compound  symmetry  theory  remark  result
orthorhombic LiPd4O5  Pmmm  r2SCAN meta-GGA  the magnetic order is undecided  maximum local magnetic moment 0.12 μ_B; Js 0.03 T; magnitude of the spin polarization at the Fermi level 20 %; lowest energy among non-FM spin configurations, referenced to FM 2.3 meV per magnetic atom
LaGaO3  Pm-3m  r2SCAN meta-GGA  -  Ga–O nearest-neighbor distance 1.94 Å; La–O nearest-neighbor distance 2.74 Å
orthorhombic BaMg2Ga6  Immm  r2SCAN meta-GGA  -  unscreened free-carrier plasma energy ħω_p 4.01 eV; lowest of the three principal unscreened plasma energies 3.65 eV; energy of the lowest-lying plasmon 12.18 eV; quasi-static Q_LSPR (−ε1/ε2) at 633 nm 0.03; solar absorptance αs (opaque) 40 %; visible light transmittance of a 10 nm film 14 %
monoclinic ZnRhF5  C2/c  r2SCAN meta-GGA  -  average Bader volume per Zn atom 8.9 Å^3; average Bader volume per Rh atom 12.3 Å^3; average Bader volume per F atom 13.3 Å^3